Calculated properties

Compound, Space group, Case, Theory, Remark, Result, observed
Sc6RuPt5, Cmmm, -, DFT (r2SCAN), -, bulk modulus 152 GPa, -
Y4Sb3, I-43d, -, r2SCAN+rVV10, -, mean phonon frequency (Y) 124 cm-1; mean phonon frequency (Sb) 115 cm-1, -
BaRh3Al2, P6/mmm, -, SevenNet-0 (machine-learned potential), -, shear modulus (Hill average) 37.68 GPa; Young's modulus (Hill average) 101.3 GPa; elastic constant C11 143.0 GPa; elastic constant C12 66.71 GPa; elastic constant C13 104.4 GPa; elastic constant C33 175.1 GPa, -
Ba2In2O5, Pmm2, -, DFT (r2SCAN), -, "rms displacement at 298 K (O, a) 0.097 Å; rms displacement at 298 K (O, b) 0.096 Å; rms displacement at 298 K (O, c) 0.119 Å", -
Sr2Zn4AlSi3, P-4m2, -, DFT (r2SCAN), -, quadrupole coupling size (Al) 12.7 MHz; highest NQR line (Al) 3.81 MHz, -
Sb2Se3, P2_1/c, "(11-2) face, Se termination above Se (out of SbSe), a half layer of Se, Sb (out of SbSe) and Sb", r2SCAN+rVV10, -, outer atoms move out from slab middle (Se) -0.28 Å, -
Pb2ZnO2Cl2, C2/m, +3% biaxial strain in the (001) plane, hybrid DFT (HSE06), -, computed band gap 3.41 eV, -
IrAlSi, Pmn2_1, -, DFT (r2SCAN), -, plasma frequency 4.04 eV; rms Fermi velocity 5.51 ×10⁵ m/s; resistivity times mean free path 18.0 ×10⁻¹⁶ Ω m²; lowest plasma frequency 3.28 eV; highest plasma frequency 5.21 eV; resistivity times mean free path along best axis 11.7 ×10⁻¹⁶ Ω m², -
anticotunnite Li2O, -, at 300 K, DFT (r2SCAN), -, lattice thermal conductivity (a) 4.1 W/(m K); lattice thermal conductivity (b) 4.0 W/(m K); lattice thermal conductivity (c) 3.7 W/(m K), -
HfS2, Fd-3m, "S vacancy, in the growth that favours it most", r2SCAN with HSE06 band edges, further charges may be stable, formation energy with Fermi level in mid gap -0.14 eV, -
ordered Ba1.5Sr0.5Sn, Ibam, -, DFT (r2SCAN), -, elastic constant (C44) 10.1 GPa; elastic constant (C55) 17.2 GPa; elastic constant (C66) 10.7 GPa, -
Nb5Ge3, I4/mcm, +0.5% biaxial strain in the (100) plane, DFT (r2SCAN), -, computed band gap 0.00 eV, "unstrained Nb5Ge3 (I4/mcm): band gap 0 eV (a metal, no gap)"
Pr4Ga2O9, P21/c, "interstitial H, in the growth that favours it most", r2SCAN with HSE06 band edges, -, formation energy with Fermi level in mid gap 0.17 eV, -
Cs2Li2TiTe4, C222, -, r2SCAN+rVV10 shifted to the HSE06 gap, -, refractive index at 589 nm (along a) 2.69; refractive index at 589 nm (along b) 2.60; refractive index at 589 nm (along c) 2.58, -
CaIrZn3, P4/nmm, -, DFT (r2SCAN), -, states at the Fermi level per eV per atom of its element (Ca 3d) 0.33; states at the Fermi level per eV per atom of its element (Ir 5d) 0.33; states at the Fermi level per eV per atom of its element (Zn 3d) 0.009, -
hexagonal Na3Sb(0001)/orthorhombic SrSi6N8(010), -, -, r2SCAN+rVV10 with HSE06 band edges, -, valence offset (film less substrate) 1.41 eV; conduction offset (film less substrate) -2.15 eV, -
Ba2MnTiO6, Fm-3m, -, r2SCAN+SOC, -, magnetic anisotropy constant -0.030 MJ/m³; magnetic anisotropy energy -0.023 meV per magnetic atom, -
K3TlU2Se6, C2/m, -, r2SCAN+rVV10, -, other spins edge below the valence band top 0.19 eV; other spins edge above the conduction band bottom 0.96 eV, -
TlAlTiO4, Imm2, -, DFT (r2SCAN), -, electron mass (along b) 0.52 m_e; electron mass (along c) 0.63 m_e; electron mass (along a) 0.81 m_e, -
Hf2Ru3Sb2, R3m, "(10-11) surface, ending in Sb over Ru, Hf, Ru, Sb and Ru, from the bulk band edges", DFT (r2SCAN), -, surface ionization energy 4.23 eV, -
Fe3Co8Pd2, C2/m, -, SCAN+rVV10, -, magnetic moment 1.81 μB/atom, -
KHBr2, P6_3/mmc, "(11-20) face, 12.8 Å film", vdW-DF-cx, -, surface ionization energy 6.17 eV, -
CaCo2As2, I4/mmm, -, DFT (r2SCAN), -, rms displacement along one axis at 0 K (Ca) 0.051 Å; rms displacement along one axis at 0 K (Co) 0.042 Å; rms displacement along one axis at 0 K (As) 0.039 Å, -
Ta2NbRh, P4/mmm, -, DFT (r2SCAN), -, states at the Fermi level 0.82 per eV per atom, -